At the r2SCAN level, K2Y(CO3)(PO4) (P21/m) shows an energy above hull of 54 meV/atom, a cohesive energy of 5.62 eV/atom and a density of 2.68 g/cm³.
At the r2SCAN+U level, monoclinic Co3Sr3O8 (Cm, No. 8) shows an energy above hull of 63 meV/atom and a density of 5.41 g/cm³.
At the r2SCAN level, rhombohedral Mo6SnSe8 (R-3, No. 148) (remark: metallic, and in good metals electrons carry most of the heat) shows a bulk over shear modulus of 2.78, a longitudinal sound speed of 3.69 km/s, a transverse sound speed of 1.82 km/s, a mean sound speed of 2.05 km/s, a Debye temperature of 220 K and a minimum lattice thermal conductivity of 0.53 W/(m K).
At the r2SCAN+rVV10 level, triclinic SnAu2F8 (P-1, No. 2) shows a hole mass (at 35° from the normal to the bc plane) of 8.9 m_e, a hole mass (at 38° from the normal to the ac plane) of 26 m_e and a hole mass (at 40° from the normal to the ab plane) of 31 m_e.
At the r2SCAN+U level, tetragonal WO2 (P42/mnm, No. 136) shows a mean Bader basin volume (W) of 11.3 Å³ and a mean Bader basin volume (O) of 11.9 Å³.
According to r2SCAN+rVV10, monoclinic La6AsSe2S3 (C2/m, No. 12) has a states at the Fermi level per eV per atom of its element (La 5d) of 0.70, a states at the Fermi level per eV per atom of its element (La 4f) of 0.16, a states at the Fermi level per eV per atom of its element (As 4s) of 0.001, a states at the Fermi level per eV per atom of its element (As 4p) of 0.11, a states at the Fermi level per eV per atom of its element (Se 4p) of 0.063 and a states at the Fermi level per eV per atom of its element (S 3p) of 0.049.
At the r2SCAN level, monoclinic Ti4GeSi3 (P21/m, No. 11) shows a mean energy of a set of vacancies of 1.99 eV.
At the r2SCAN+rVV10 level, tetragonal Bi5Sr8Se (I-4, No. 82) shows a field gradient Vzz (Se) of 4.18 ×10²¹ V/m² and a field gradient's asymmetry (Se) of 0.00.
According to r2SCAN+U, orthorhombic CoCs3O4 (Pnma, No. 62) has a magnetisation of 0.26 T.
According to r2SCAN+rVV10, a (100) slab of monoclinic Bi4Al2Sr3 (C2/c, No. 15) (outermost layer Al, subsurface Bi, from the bulk band edges) has a surface ionization energy of 3.90 eV.
According to r2SCAN, an a-Hf0.8Ba0.2O1.1N0.47/GaN stack (remark: a learned potential made the glass) has an insulator density of 8.27 g/cm³ and an insulator's optical permittivity of 4.57.
According to r2SCAN+rVV10, trigonal NpNaRbBr6 (P-31c, No. 163) has a sizes of spin moments (with spin-orbit coupling, Np) of 2.82 μB and a net spin moment (with spin-orbit coupling) of 2.88 μB per formula unit.
According to r2SCAN, without spin-orbit coupling, over all directions, hexagonal InLuO3 (P63cm, No. 185) has a mean electron mass of 0.36 electron masses.
At the Boltzmann equation in r2SCAN+U level, Cu2Ta4O11 (C2/c) shows a share of the lattice thermal conductivity that is tunnelling between modes at 300 K by the Boltzmann equation in r2SCAN+U of 48.00 %, a ratio of the best direction's lattice thermal conductivity to the worst's at 300 K by the Boltzmann equation in r2SCAN+U of 1.64, a lattice thermal conductivity in its worst direction at 300 K by the Boltzmann equation in r2SCAN+U of 1.23 W/(m K), a mean width of the phonons, as a share of their frequency, in r2SCAN+U at 300 K of 7.0 % and a mean lattice thermal conductivity in r2SCAN+U at 300 K of 1.51 W/(m K).
At the PBEsol+DMFT level, FeMnPtAu5 (Pmm2) shows a largest lasting moment of a d shell in the paramagnet of 4.040 μB and a largest instantaneous moment of a d shell of 4.120 μB.
At the HSE06 level, monoclinic Cs2S2O3·H2O (C2/m, No. 12) shows a calculated least direct gap of 5.57 eV and a calculated band gap with spin-orbit coupling of 5.52 eV.
According to r2SCAN, Ta3WCN3 (Pmm2) (remark: the crystal is unstable) has an energy given off on taking up solid Al of 1.87 eV per Al atom.
According to r2SCAN, tetragonal Pd7Fe2Mn5 (P4/mmm, No. 123) (remark: not the ground state) has a density of states within about 0.4 eV of the Fermi level of 0.523 states/eV per atom, a spin polarisation near the Fermi level of -52.48 % and a largest spin moment on one atom of 4.248 μB.
At the r2SCAN level, tetragonal Ir2TiHfCa (I-4m2, No. 119) shows a shear modulus of 31.8 GPa, a Young's modulus of 88.4 GPa, a Poisson ratio of 0.39, a density of 10.4 g/cm³, a hydrostatic bulk modulus of 132 GPa and a universal anisotropy index of 1.4.
According to r2SCAN, tetragonal ThSr2F8 (I4/mmm, No. 139) has a mean Bader basin volume (Sr) of 16.8 Å³, a mean Bader basin volume (Th) of 17.2 Å³ and a mean Bader basin volume (F) of 16.2 Å³.
According to r2SCAN, cubic Zn2PtRh (Fm-3m, No. 225) has a states at the Fermi level per eV per atom of its element (Rh 4d) of 0.61, a states at the Fermi level per eV per atom of its element (Pt 5d) of 0.26 and a states at the Fermi level per eV per atom of its element (Zn 3d) of 0.010.
According to r2SCAN+rVV10, monoclinic ZrPdSrTe3 (P21/m, No. 11) has a volume of 27.7 Å³ per atom.
At the r2SCAN+SOC level, holes in BiIrS (P213) (remark: The undoped crystal's own electrons and holes change the coefficient by 10 μV/K or more up to 10¹⁹ per cm³ at 900 K, and the second set's often at heavier doping and lower temperature too. Those values hang on the gap, and on giving electrons and holes the same relaxation time. r2SCAN usually makes a gap too narrow. HSE06 gives these bands a gap of 1.20 eV) shows a highest power factor over relaxation time (300 K) of 16 ×10¹⁰ W/(m K² s), a highest power factor over relaxation time (600 K) of 37 ×10¹⁰ W/(m K² s) and a highest power factor over relaxation time (900 K) of 50 ×10¹⁰ W/(m K² s).
According to r2SCAN, triclinic GaIn2Au5 (P1, No. 1) has an electrons per atom (filled shells, Au 5d) of 9.7, a band centre from the Fermi level (filled shells, Au 5d) of -4.70 eV, an electrons per atom (filled shells, In 5s) of 1.3, a band centre from the Fermi level (filled shells, In 5s) of -5.43 eV, an electrons per atom (filled shells, In 5p) of 2.1 and a band centre from the Fermi level (filled shells, In 5p) of -4.05 eV.
According to PBEsol, monoclinic Ga4Pt4MgCaBa2 (C2/m, No. 12) has a mean distance from Ca to its 12 nearest neighbours of 2.957 Å and a mean distance from Mg to its 12 nearest neighbours of 2.897 Å.
According to r2SCAN, triclinic Ga8Zn2Ag (P-1, No. 2) has a volume of 17.6 Å³ per atom.
According to r2SCAN+rVV10, hexagonal FrAs4O6I (P6/mmm, No. 191) has an energy above hull of 0.0 meV/atom, a density of 5.16 g/cm³ and a formation energy with spin-orbit coupling of -1.405 eV/atom.
According to HSE06+SOC, hole transport in protoenstatite (MgSiO3) has a Seebeck coefficient at 900 K (doping 1e+18 per cm³) of 785 μV/K, a Seebeck coefficient at 900 K (doping 1e+19 per cm³) of 587 μV/K, a Seebeck coefficient at 900 K (doping 1e+20 per cm³) of 388 μV/K and a Seebeck coefficient at 900 K (doping 1e+21 per cm³) of 189 μV/K.
According to r2SCAN, pyrochlore In2Ge2O7 has a nearest neighbours (Ge–O) of 1.88 Å and a nearest neighbours (In–O) of 2.11 Å.
According to r2SCAN, orthorhombic Zn5Pd (Cmmm, No. 65) (remark: metallic, and in good metals electrons carry most of the heat) has a bulk over shear modulus of 3.07, a longitudinal sound speed of 4.45 km/s, a transverse sound speed of 2.12 km/s, a mean sound speed of 2.38 km/s, a Debye temperature of 295 K and a minimum lattice thermal conductivity of 0.84 W/(m K).
According to r2SCAN, orthorhombic Au3Ge (Pmm2, No. 25) has a resistivity times mean free path along worst axis of 11.5 ×10⁻¹⁶ Ω m².
At the r2SCAN level, BiSc6O12 (R-3) shows a mean Bader basin volume (Bi) of 12.3 Å³, a mean Bader basin volume (Sc) of 8.5 Å³ and a mean Bader basin volume (O) of 13.4 Å³.